Computed values

With HSE06+BSE, we obtain for MgK2ZnF6 (magnesium potassium zinc fluoride) [No. 225] a binding energy of the lowest direct exciton of 2.293 eV and a refractive index at 589 nm with excitons of 1.505. With r²SCAN+U, we obtain for Sr2Cu(PO4)2 [No. 12] a mean field temperature of 42 K, a Curie Weiss temperature of -43 K, a magnon bandwidth of 22 meV and a fastest magnon speed of 17 km/s. Calculations on a film of hexagonal VP(10-10) on cubic InAs(100) with r²SCAN+rVV10 yield a shortest distance across of 2.54 Å and an interface dipole of -0.22 eV. Calculations on monolayer GaSe on MoSi2(110) with r²SCAN+rVV10 with HSE06 band edges (remark: this method failed a lab check: a barrier's change between two contacts, against spectra) yield an electron barrier of 0.595 eV and a hole barrier of 2.39 eV. With DFT (r2SCAN), we obtain for MgZrPt2Bi2 intermetallic [No. 122] a computed band gap with spin-orbit coupling of 0.00 eV. Calculations on Zr3Al intermetallic [No. 139] with DFT (r2SCAN) yield a field gradient Vzz (Al) of 0.53 ×10²¹ V/m², a field gradient's asymmetry (Al) of 0.00, a quadrupole coupling size (Al) of 1.88 MHz and a highest NQR line (Al) of 0.564 MHz. With HSE06 with spin–orbit coupling, we obtain for Sb2TeS2 [R3m] a undoped conductivity over relaxation time (a, 600 K) of 0.0093 ×10¹⁸ per Ω m s, a undoped conductivity over relaxation time (a, 900 K) of 0.17 ×10¹⁸ per Ω m s, a undoped conductivity over relaxation time (c, 600 K) of 0.0057 ×10¹⁸ per Ω m s and a undoped conductivity over relaxation time (c, 900 K) of 0.091 ×10¹⁸ per Ω m s. With DFT (r2SCAN), we obtain for Sr5Pd2Au2 [Cmce] a field gradient Vzz (Pd) of -6.52 ×10²¹ V/m², a field gradient's asymmetry (Pd) of 0.32, a quadrupole coupling size (Pd) of 104 MHz and a highest NQR line (Pd) of 30.6 MHz. Calculations on HfVZn2 intermetallic [No. 160] with DFT (r2SCAN) yield a density of 9.58 g/cm³, an energy above competing phases of -3 meV/atom, a cohesive energy of 3.71 eV/atom and a states at Fermi level of 0.42 per eV per atom. With r²SCAN+U+rVV10, we obtain for Rb2SnVI6 (rubidium tin vanadium iodide) [No. 225] a formation energy of -1.01 eV/atom. With DFT (r2SCAN), we obtain for SrMgPtGa2 [Imm2] a shear modulus of 26.3 GPa, a Young's modulus of 69.6 GPa, a Poisson ratio of 0.32, a density of 6.94 g/cm³, a hydrostatic bulk modulus of 65.4 GPa and a universal anisotropy index of 0.42. Calculations on a chemically disordered alloy of V5S3Se [No. 87] with DFT (r2SCAN) yield a mean sizes of spin moments in atomic spheres (V) of 1.82 μB.